SevenNet-0 (machine-learned potential) run on L21 TiRh₂Mn, on the lattice of MnRh2Ga finished: softest optical mode frequency at q = 0 (negative if unstable) = 93.42 cm-1
r²SCAN run on Nb4Mo3Rh (space group Pmmm) finished: Im ε_inter at ħω = 3 eV = 21, Im ε_inter at ħω = 5 eV = 19
r²SCAN+rVV10 run on β′-TaRu (110)/monoclinic HgCdO₂ (100) (remark: this method failed a lab check: work of separation) finished: separation work = 3.59 J/m^2
r²SCAN run on SnAg₂La₃ (space group Cmmm) finished: DOS at EF = 0.82 per eV per atom
LDA run on VRu2Zn (space group P4/mmm), -1.5% uniaxial strain along [110] (remark: doubtful: the differences between the cells may be largely numerical noise or rounding) finished: softest optical mode frequency at q = 0 (negative if unstable) = -61.13 cm-1
r²SCAN+rVV10 shifted to the HSE06 gap run on C₁₆H₂₈O₂S₂Si₄ (space group P-1) finished: refractive index in the long-wavelength limit = 1.69, optical permittivity ε_opt = 2.86, refractive index at 589 nm = 1.72, double refraction at long wavelengths = 0.190, refractive-index anisotropy at 589 nm = 0.218, Abbe number = 29
r²SCAN+U+rVV10 run on Mn(H₂PO₄)₂·4H₂O (space group P-1) finished: number of 3d electrons per manganese atom in filled states = 5.2, occupied Mn 3d band center relative to the valence band maximum = -1.66 eV, number of 1s electrons per hydrogen atom in filled states = 0.4, occupied H 1s band center relative to the valence band maximum = -8.27 eV, number of 3p electrons per phosphorus atom in filled states = 1.1, occupied P 3p band center relative to the valence band maximum = -6.81 eV
r²SCAN run on ZnHgS₂ (space group Pmc2₁) finished: shear modulus μ = 22.9 GPa, elastic modulus (E) = 61.7 GPa, Poisson's coefficient ν = 0.35, crystallographic density Dx = 6.08 g/cm³, bulk modulus = 66.8 GPa, universal anisotropy = 0.28
r²SCAN run on MoScC₂ (space group P6₃/mmc) finished: Im ε_inter at ħω = 3 eV = 11, Im ε_inter at ħω = 5 eV = 15
LDA run on TiZrHfO₆ (space group I4mm) (remark: doubtful: it includes the strain energy of another functional's geometry) finished: heat of formation = -3.58 eV per atom
r²SCAN+rVV10 run on InBa₄O₂ (space group Ima2) finished: calculated bandgap energy = 0.00 eV
r²SCAN run on La2Rh6Sb (space group C2/m) finished: small-sphere absorption in water over the 400–700 nm range = 17 μm²/μm³, small-sphere absorption in water over the 700–1350 nm range = 4.2 μm²/μm³